First-principles data

compound  symmetry  theory  result
PtLa2CaO6  #14  r2SCAN meta-GGA  heat capacity at constant volume (50 K) 39 J/(mol K); heat capacity at constant volume (100 K) 94 J/(mol K); heat capacity at constant volume (200 K) 167 J/(mol K); heat capacity at constant volume (298 K) 202 J/(mol K); heat capacity at constant volume (600 K) 235 J/(mol K); heat capacity at constant volume (1000 K) 244 J/(mol K)
CrCo2S4  #111  PBEsol+DMFT  Sommerfeld coefficient 39.361 mJ/(mol K²)
ReY2B6  #55  r2SCAN meta-GGA  E_above_hull 0.0 meV/atom; atomization energy per atom 6.56 eV per atom; density of states at the Fermi level 0.19 per eV per atom; Sommerfeld constant without mass enhancement 3.96 mJ/(mol K²); volumetric mass density 7.30 g/cm³; SOC-corrected formation energy -0.670 eV per atom
lithium metavanadate (LiVO3)  #161  a learned potential, harmonic, on a structure that the potential relaxed and DFT didn't  first phononic band gap edge ratio from a machine-learned interatomic potential (upper/lower, 1 when there is no gap) 1.28; EZP (ML potential) 77.2 meV/atom; vibrational entropy at 298 K by a learned potential 77.0 J/(mol K)
ZnRuHfSc  #99  r2SCAN meta-GGA  E_above_hull 74 meV/atom; atomization energy per atom 5.10 eV per atom; density of states at the Fermi level 0.44 per eV per atom; Sommerfeld constant without mass enhancement 4.16 mJ/(mol K²); volumetric mass density 9.25 g/cm³; SOC-corrected formation energy -0.564 eV per atom
MnCo2  P-3m1  r2SCAN meta-GGA  E_above_hull 108 meV/atom; atomization energy per atom 4.27 eV per atom; density of states at the Fermi level 0.59 per eV per atom; Sommerfeld constant without mass enhancement 4.17 mJ/(mol K²); volumetric mass density 8.08 g/cm³
LaNiBi  P63/mmc  PBEsol+DMFT  Sommerfeld coefficient 3.618 mJ/(mol K²)
NbHf3CN3  #221  DFT (PBEsol)  lowest ω_opt(Γ) (< 0 if imaginary) 146.4 cm⁻¹; mean linear thermal expansivity at room temperature 6.737 ×10⁻⁶ K⁻¹; overall Grueneisen parameter (T = 300 K) 2.048; constant-pressure heat capacity (Cp) at room temperature 158.96 J/(mol K); S at 298.15 K 177.60 J/(mol K)